compound, symmetry, functional, result
orthorhombic In4PAsSb2, Amm2, HSE, unit cell volume 494.4 Å³; number of atoms in the cell 16; volume per atom 30.90 Å³
monoclinic In2Sb2Te5S, Cm, r2SCAN+D3(BJ), cell volume V 617.0 Å³; number of formula units Z 2
Sn2GeC, P-4m2, GGA-PBE, cell volume V (Z = 1) 89.98 Å³
Pb5SiO8, P-1, rev-vdW-DF2, unit-cell volume 221.2 Å³; number of formula units Z 1
hexagonal Ag5Si, P-62m, r²SCAN, unit cell volume 100.9 Å³; number of atoms in the cell 6
trigonal Ge5Si2C, P3m1, HISS, volume of the conventional unit cell 151.5 Å³; number of formula units Z 1
Cs2AgBr7, I4/mmm, r²SCAN, volume of the unit cell 740.6 Å³; number of formula units Z 2
tetragonal CaBaZr2O6, P4/mmm, GGA-PBEsol, volume of the unit cell 142.4 Å³; number of formula units Z 1; volume per atom 14.24 Å³